First-principles data

Within r2SCAN with HSE06 band edges, the Sc_i defect in ScWN3 [P2_1/m] (remark: further charges may be stable) is found to have a zero phonon line (hole capture at charge +2) of 1.67 eV, a relaxation energy (hole capture at charge +2) of 0.26 eV, a mean phonon energy (hole capture at charge +2) of 72 meV, a lower bound on the Huang Rhys factor (hole capture at charge +2) of 3.5, a classical barrier to nonradiative capture (hole capture at charge +2) of 1.95 eV and an emission peak if radiative (hole capture at charge +2) of 1.41 eV.
Within r2SCAN with HSE06 band edges, Zr on Ca's site in Ca2ZrO4 [Pbam] (remark: further charges may be stable) is found to have a zero phonon line (hole capture at charge +1) of 4.48 eV, a relaxation energy (hole capture at charge +1) of 0.97 eV, a mean phonon energy (hole capture at charge +1) of 67 meV, a lower bound on the Huang Rhys factor (hole capture at charge +1) of 14.5, a classical barrier to nonradiative capture (hole capture at charge +1) of 3.17 eV and an emission peak if radiative (hole capture at charge +1) of 3.51 eV.
Within r2SCAN with HSE06 band edges, the W_Nb defect in scheelite lutetium niobate (remark: further charges may be stable) is found to have a zero phonon line (hole capture at charge 0) of 3.98 eV.
The N_O defect in BiZn2VO6 [P-1] (site 2i at 0.44 0.62 0.19) was studied in r2SCAN with HSE06 band edges, where its zero phonon line (electron capture at charge 0) equals 2.78 eV, its relaxation energy (electron capture at charge 0) equals 0.80 eV, its mean phonon energy (electron capture at charge 0) equals 71 meV, its lower bound on the Huang Rhys factor (electron capture at charge 0) equals 11.2, its classical barrier to nonradiative capture (electron capture at charge 0) equals 1.24 eV and its emission peak if radiative (electron capture at charge 0) equals 1.98 eV.
The V_Cd defect in Na4CdU3N8 [R-3m] was studied in r2SCAN with HSE06 band edges (remark: further charges may be stable), where its zero phonon line (electron capture at charge +2) equals 1.69 eV, its relaxation energy (electron capture at charge +2) equals 0.50 eV, its mean phonon energy (electron capture at charge +2) equals 66 meV, its lower bound on the Huang Rhys factor (electron capture at charge +2) equals 7.6, its classical barrier to nonradiative capture (electron capture at charge +2) equals 0.70 eV and its emission peak if radiative (electron capture at charge +2) equals 1.19 eV.
Hf on Sr's site in cubic SrTiO3 [Pm-3m] was studied in DD-RSH-CAM (remark: further charges may be stable; The perfect crystal gains by a distortion that a defect or a carrier set off in another calculation, so it is probably unstable at 0 K, and these numbers are for the undistorted form), where its zero phonon line (hole capture at charge +1) equals 3.70 eV, its relaxation energy (hole capture at charge +1) equals 1.02 eV, its mean phonon energy (hole capture at charge +1) equals 94 meV, its lower bound on the Huang Rhys factor (hole capture at charge +1) equals 10.8 and its emission peak if radiative (hole capture at charge +1) equals 2.68 eV.
Within r2SCAN with HSE06 band edges, the As_Si defect in ordered Mg0.5Cd0.5SiP2 [I-4] (site 2d at 0 0.5 0.75) is found to have a zero phonon line (hole capture at charge 0) of 1.61 eV, a relaxation energy (hole capture at charge 0) of 0.22 eV, a mean phonon energy (hole capture at charge 0) of 38 meV, a lower bound on the Huang Rhys factor (hole capture at charge 0) of 5.8, a classical barrier to nonradiative capture (hole capture at charge 0) of 2.22 eV and an emission peak if radiative (hole capture at charge 0) of 1.39 eV.
Within r2SCAN with HSE06 band edges, O vacancy in SrAl2Sb2O7 [R32] (site 18f at -0.0 0.61 0.07) (remark: further charges may be stable) is found to have a zero phonon line (electron capture at charge +1) of 2.62 eV, a relaxation energy (electron capture at charge +1) of 0.86 eV, a mean phonon energy (electron capture at charge +1) of 58 meV, a lower bound on the Huang Rhys factor (electron capture at charge +1) of 14.7, a classical barrier to nonradiative capture (electron capture at charge +1) of 0.90 eV and an emission peak if radiative (electron capture at charge +1) of 1.76 eV.
The Bi_i defect in BaBi2O4 [C2/m] was studied in r2SCAN+rVV10 with HSE06 band edges (remark: further charges may be stable), where its zero phonon line (electron capture at charge +2) equals 1.94 eV, its relaxation energy (electron capture at charge +2) equals 0.68 eV, its mean phonon energy (electron capture at charge +2) equals 46 meV, its lower bound on the Huang Rhys factor (electron capture at charge +2) equals 14.9, its classical barrier to nonradiative capture (electron capture at charge +2) equals 0.59 eV and its emission peak if radiative (electron capture at charge +2) equals 1.26 eV.
The F_Te defect in ordered Mg0.75Cd0.25Te [P-43m] was studied in r2SCAN+rVV10 with HSE06 band edges, where its zero phonon line (hole capture at charge -1) equals 1.55 eV, its relaxation energy (hole capture at charge -1) equals 0.65 eV, its mean phonon energy (hole capture at charge -1) equals 19 meV, its lower bound on the Huang Rhys factor (hole capture at charge -1) equals 33.7, its classical barrier to nonradiative capture (hole capture at charge -1) equals 0.31 eV and its emission peak if radiative (hole capture at charge -1) equals 0.89 eV.
The V_O defect in wurtzite beryllium oxide [P6_3mc] was studied in hybrid DFT (HSE06) (remark: further charges may be stable), where its zero phonon line (electron capture at charge +1) equals 5.48 eV, its relaxation energy (electron capture at charge +1) equals 1.91 eV, its mean phonon energy (electron capture at charge +1) equals 90 meV, its lower bound on the Huang Rhys factor (electron capture at charge +1) equals 21.3, its classical barrier to nonradiative capture (electron capture at charge +1) equals 1.66 eV and its emission peak if radiative (electron capture at charge +1) equals 3.56 eV.
The O_P defect in AlSiP [P3m1] (site 1b at 1/3 2/3 0.09) was studied in r2SCAN with HSE06 band edges, where its zero phonon line (hole capture at charge 0) equals 1.19 eV, its relaxation energy (hole capture at charge 0) equals 0.24 eV, its mean phonon energy (hole capture at charge 0) equals 36 meV, its classical barrier to nonradiative capture (hole capture at charge 0) equals 0.91 eV, its emission peak if radiative (hole capture at charge 0) equals 0.94 eV and its emission width at 300 K (hole capture at charge 0) equals 0.28 eV.
Within r2SCAN with HSE06 band edges, Mo on V's site in AlV3O9 [C2/c] (site 8f at 0.12 0.1 0.18) is found to have a zero phonon line (hole capture at charge 0) of 3.01 eV, a relaxation energy (hole capture at charge 0) of 0.48 eV, a mean phonon energy (hole capture at charge 0) of 100 meV and an emission peak if radiative (hole capture at charge 0) of 2.53 eV.
Within r2SCAN+rVV10 with HSE06 band edges, the H_i defect in ordered Mg0.125Cd0.875Te [F-43m] is found to have a zero phonon line (electron capture at charge 0) of 1.16 eV, a relaxation energy (electron capture at charge 0) of 0.90 eV, a mean phonon energy (electron capture at charge 0) of 47 meV and a classical barrier to nonradiative capture (electron capture at charge 0) of 0.02 eV.
Within r2SCAN with HSE06 band edges, interstitial F in Pr5Si2O8(SeO3)3F [P-1] is found to have a zero phonon line (electron capture at charge 0) of 4.47 eV, a relaxation energy (electron capture at charge 0) of 2.97 eV, an emission peak if radiative (electron capture at charge 0) of 1.50 eV and an emission width at 300 K (electron capture at charge 0) of 0.99 eV.
Within r2SCAN+rVV10 with HSE06 band edges, S on O's site in Te4O9 [R-3] (site 18f at 0.03 0.18 0.9) (remark: further charges may be stable) is found to have a zero phonon line (electron capture at charge +4) of 2.01 eV and a classical barrier to nonradiative capture (electron capture at charge +4) of 0.10 eV.